With r²SCAN, we obtain for KNaHfS3 (C2/m, no. 12) an effective mass of holes in the b direction of 0.63 m_0, an effective mass of holes in the a direction of 0.98 m_0 and a hole effective mass mh* normal to the (001) plane of 10 m_0.

With r2SCAN+rVV10, we obtain for TiV2Te6 (P-1) a monolayer total magnetic moment of 2.8 μB per formula unit, a monolayer thickness t (top to bottom atomic plane) of 3.61 angstrom, a bulk interlayer spacing of 6.92 angstrom and a closest interlayer contact distance of 4.00 angstrom.

Calculations on Ni7Ir (Fm-3m, no. 225) with r²SCAN yield a bulk modulus of 216 GPa.

With r²SCAN, we obtain for CaMg4Ge3 (P4/mmm, no. 123) an unscreened intraband plasma energy of 2.04 eV, a smallest principal value of unscreened ħω_p of 1.79 eV, a lowest plasmon energy of 13.30 eV, a solar absorptivity of the opaque material of 56 %, a visible light transmittance of a 10 nm film of 20 % and a width of the hyperbolic region of 0.00 eV.

With r²SCAN, we obtain for the (010) surface of Ba2PbO2(SO4) (Cmc21) a surface energy γ of 0.3 J m-2.

With r2SCAN with spin–orbit coupling, we obtain for Ta2Ir2GaSb (I-42d, no. 122) a valence-band spin splitting of 0.00 meV, a k-linear spin-splitting coefficient of the valence band of 0.12 eV Å and a conduction-band spin splitting Δc of 0.00 meV.

Calculations on Sr2FePdO6 (R-3, no. 148) with r²SCAN yield a bulk modulus of 164 GPa.

With r²SCAN, we obtain for MnP-type PdGe a bulk modulus of 137 GPa.

With r²SCAN, we obtain for Y4Rh7Sn6 (Im-3m, no. 229) a superconducting Tc for a Coulomb pseudopotential of 0.10 of 0.23 K and a superconducting Tc for a Coulomb pseudopotential of 0.16 of 0.00 K.

With r²SCAN, we obtain for Sr2LaPt (Amm2, no. 38) a La-site Vzz of 12.1 ×10²¹ V/m², a quadrupole asymmetry parameter for lanthanum of 0.23, an unsigned quadrupole coupling constant (QCC) of La of 60.3 MHz and a highest ν_NQR(La) of 12.8 MHz.

Calculations on Y6ZnS4 (Cmcm, no. 63) with r²SCAN yield an orbital-resolved DOS at EF for Y 4d (eV⁻¹ per Y atom) of 0.86, an orbital-resolved DOS at EF for Zn 3d (eV⁻¹ per Zn atom) of 0.018 and an orbital-resolved DOS at EF for S 3p (eV⁻¹ per S atom) of 0.069.

With HSE06, we obtain for MgGe2O5 (Cmcm, no. 63) a calculated smallest direct gap of 4.579 eV.

Calculations on pyrochlore Cd2Sb2O7 with r²SCAN yield a F_vib including zero-point energy at 50 K of 65 meV/atom, a F_vib including zero-point energy at 100 K of 63 meV/atom, a F_vib including zero-point energy at 200 K of 53 meV/atom, a F_vib including zero-point energy at 298 K of 35 meV/atom, a F_vib including zero-point energy at 600 K of -55 meV/atom and a F_vib including zero-point energy at 1000 K of -231 meV/atom.

With r2SCAN+rVV10, we obtain for C12H8Br2N4Ni (Pnnm, no. 58) a net magnetization of 0.067 T.

With r²SCAN, we obtain for ZnBe3Te4 (P-43m, no. 215) a volume of 24 Å^3/atom.

With HSE06, we obtain for a F-on-O substitution paired with the O self-interstitial in ferroelectric orthorhombic HfO2 (remark: the host may rearrange around F_O–O_i(0)) an Eb (neutral defects, positive = bound) of 3.39 eV.

With r²SCAN, we obtain for Ca2Rh5Ga2Sb (P4/mbm, no. 127) a minimum Rh–Ga interatomic distance of 2.46 angstrom, a minimum Rh–Sb interatomic distance of 2.76 angstrom and a minimum Ca–Ga interatomic distance of 2.81 angstrom.

Calculations on the (01-12) surface of Rb4Ba6Ni5Ir5O30 (R-3m, no. 166) with r²SCAN yield a work function Φ of 3.9 eV.

With r²SCAN, we obtain for a dilute V dopant in Sc3In (Pm-3m, no. 221) (remark: it replaces Sc) a solution energy at the solubility limit of 0.58 eV, a volume change ΔV of -9.1 Å³ per solute atom and a magnetic moment of the solute atom of 2.7 μB.

With r²SCAN, we obtain for CaAcZn2 (Fm-3m, no. 225) an imaginary part of the interband dielectric function at 3 eV of 5.2 and an imaginary part of the interband dielectric function at 5 eV of 3.2.

With PBEsol on HSE06 bands, we obtain for n-type carriers in 2H-YCuO2 (P63/mmc, no. 194) a maximum phonon energy of 89 meV.

With optPBE-vdW, we obtain for Cu3Sc3SiSe8 (P-4) an electron effective mass of 0.53 m_0.

Calculations on a Li-on-Zn substitution in Sr2ZnSi2O7 (P-421m, no. 113) with r2SCAN with HSE06 band edges (remark: further charges may be stable) yield a transition level ε(0/-1) measured from the VBM of 1.42 eV and a transition level ε(0/-1) measured down from the CBM of 4.39 eV.

Calculations on Ti3CuAl2N (Fd-3m, no. 227) with r²SCAN yield a bulk modulus of 163 GPa.